Formula & Space group & Method & Remark & Result \\
\hline
K₃TcO₂(CN)₄ & No. 2 & r2SCAN & - & conventional cell volume (14 atoms) 268.0 Å³; volume per atom 19.14 Å³ \\
HgZn7S8 & P3m1 & r2SCAN & - & conventional cell volume (16 atoms) 324.5 Å³ \\
BeHgGeTe4 & I-4 & HSE06 & - & conventional cell volume 425.6 Å³; number of formula units Z 2 \\
K₆MgSi₈ & No. 205 & r2SCAN & - & conventional cell volume (Z = 4) 2026 Å³ \\
Ti₂BiAs & No. 166 & SCAN+rVV10 & - & conventional cell volume (hexagonal axes, Z = 3) 236.0 Å³ \\
BaRh₄As₁₂ & No. 204 & r2SCAN+rVV10 & - & conventional cell volume (Z = 2) 635.5 Å³ \\
dihafnium nitride & No. 58 & r2SCAN+rVV10 & - & conventional cell volume (6 atoms) 91.20 Å³ \\
Sc2GeSnO7 & Cm & vdW-DF-cx & - & conventional cell volume (22 atoms) 294.9 Å³ \\
ordered HgTe₀.₂₅S₀.₇₅ & No. 215 & PBEsol & - & conventional cell volume 221.3 Å³; number of atoms in the cell 8 \\
CuNiInF6 & P-31c & r2SCAN+U & - & conventional cell volume 227.9 Å³; number of atoms in the cell 18 \\
LaTiPO & No. 129 & r2SCAN & - & conventional cell volume 151.0 Å³; number of formula units Z 2; volume per atom 18.88 Å³ \\
LiInF₄ & No. 149 & r2SCAN & - & conventional cell volume 229.7 Å³; number of atoms in the cell 18 \\
Sn₃InO & No. 63 & PBEsol & - & conventional cell volume (20 atoms) 439.3 Å³ \\
Y2Cu3 & Cmcm & r2SCAN & - & conventional cell volume (20 atoms) 392.4 Å³; volume per atom 19.62 Å³ \\
V₅Mn₄Fe₂ & No. 123 & r2SCAN & - & conventional cell volume (Z = 2) 284.9 Å³ \\
In2SeS2 & I41md & r2SCAN+rVV10 & - & conventional cell volume 603.2 Å³; number of formula units Z 4; volume per atom 30.16 Å³ \\
SrMg8Ag4 & I4/mmm & r2SCAN & - & conventional cell volume (Z = 2) 560.0 Å³ \\
CdPd₂Zn & No. 225 & LDA & - & conventional cell volume 235.6 Å³; number of formula units Z 4 \\
AuSb & Fm-3m & r2SCAN & - & conventional cell volume 185.1 Å³; number of atoms in the cell 8 \\
Al₅As₄Sb & No. 160 & PBEsol & - & conventional cell volume (hexagonal axes) 721.2 Å³; number of formula units Z 3 \\
Tb₂Fe₁₇C₂ & No. 12 & PBE & - & conventional cell volume (42 atoms) 528.8 Å³; volume per atom 12.59 Å³ \\
Nb2V3Al & R-3m & r2SCAN & - & conventional cell volume (hexagonal axes, 18 atoms) 273.8 Å³ \\
HfV₅CN₅ & No. 156 & GFN1-xTB (tight binding) & doubtful: it relaxed to a cell whose proportions differ from the given one's by over 8% & conventional cell volume (12 atoms) 106.6 Å³ \\
Zn₂V₂Ta₂O₉ & No. 165 & PBE+U & - & conventional cell volume (30 atoms) 350.1 Å³ \\
K₂TeBr₄I₂ & No. 87 & MACE-MPA-0 (machine-learned potential) & - & conventional cell volume 736.2 Å³; number of atoms in the cell 18 \\
CsTlCu2Cl4 & I222 & MACE-MPA-0+D3(BJ) (machine-learned potential) & - & conventional cell volume (16 atoms) 488.1 Å³ \\
dibismuth tritelluride & No. 8 & PET-OMAD-S+D3(BJ) (machine-learned potential) & - & conventional cell volume (Z = 2) 320.3 Å³ \\
lithium cobalt dioxide & No. 194 & PBEsol & - & conventional cell volume (8 atoms) 64.97 Å³ \\
Ge3SeTe2 & P3m1 & r2SCAN & - & conventional cell volume (6 atoms) 158.4 Å³; volume per atom 26.40 Å³ \\
KYSTe & R3m & PBEsol & - & conventional cell volume (hexagonal axes, Z = 3) 351.7 Å³ \\
HfTiMo₂O₁₀ & No. 2 & r2SCAN & - & conventional cell volume 213.7 Å³; number of atoms in the cell 14 \\
In₂Ga₂PSb₃ & No. 156 & HSE12s & - & conventional cell volume (8 atoms) 236.8 Å³; volume per atom 29.60 Å³ \\